First-principles data

TiV6Cr2 (space group C2/m) by r2SCAN -> volumetric mass density 6.34 g/cm³
Ba2Rh3InSn4 (space group #115) by r2SCAN -> interband ε2 at 3 eV 7.5, interband ε2 at 5 eV 7.1
Ca3AsP (space group #14) by r2SCAN+rVV10 -> DOS effective mass md* of the conduction band 0.60 m0, effective DOS Nc (T = 300 K) 1.2e+19 per cm³, energy offset of the second conduction band from the first 0.14 eV, hole effective mass mh* 1.0 m0, effective hole mass for density of states calculations 1.9 m0, effective density of states for holes at T = 300 K 6.4e+19 per cm³
Si0.4N0.4O0.2 glass, Ga_Si center, site-averaged, EF at the VBM, chemical potentials from α-Ga and elemental Si by r2SCAN (remark: the same calculation in HSE06 failed its lab check in oxides; a learned potential made the glass) -> formation energy of the defect with charge 0 3.34 eV, formation energy of the defect with charge -1 3.74 eV, formation energy of the defect with charge -2 7.38 eV
LaCeGeI2 (space group #156) by r2SCAN+rVV10 -> effective mass of electrons 0.45 m0
Pd8TeSe2 (space group #12) by r2SCAN -> total DOS at the Fermi energy calculated with SOC 0.54 per eV per atom
HfZrFeSi2 (space group #12) by r2SCAN -> unsigned on-site spin magnetic moment (Fe, w/ SOC) 1.64 μ_B
corundum-type In2O3 (11-20) surface (space group #167) by r2SCAN+rVV10 -> surface energy 1.74 J m-2
RbAu(SeO4)2 (space group #12) by r2SCAN (remark: without LO-TO splitting) -> highest Γ-point phonon frequency 975 cm⁻¹
Li2AgBr3 (space group #44) by r2SCAN -> r2SCAN gap without SOC 3.37 eV
Ca2BiIrO8 (space group #65), holes by r2SCAN + spin-orbit coupling (remark: The undoped crystal's own electrons and holes change the coefficient by 10 μV/K or more up to 10¹⁹ per cm³ at 600 K and up to 10²⁰ at 900 K, and the second set's often at heavier doping and lower temperature too. Those values hang on the gap, and on giving electrons and holes the same relaxation time. r2SCAN usually makes a gap too narrow. HSE06 gives these bands a gap of 1.25 eV) -> Seebeck coefficient (1e+18 cm⁻³ doping, 300 K) 692 μV/K, Seebeck coefficient (1e+19 cm⁻³ doping, 300 K) 498 μV/K, Seebeck coefficient (1e+20 cm⁻³ doping, 300 K) 300 μV/K, Seebeck coefficient (1e+21 cm⁻³ doping, 300 K) 111 μV/K
orthorhombic perovskite BiInO3 (space group #33), In_i center, optimal growth conditions for forming the defect by r2SCAN with HSE06 band edges (remark: further charges may be stable) -> formation energy in the +3 charge state with the Fermi level at the valence band maximum -1.81 eV, formation energy in the +2 charge state with the Fermi level at the valence band maximum 1.05 eV, formation energy in the +1 charge state with the Fermi level at the valence band maximum 3.38 eV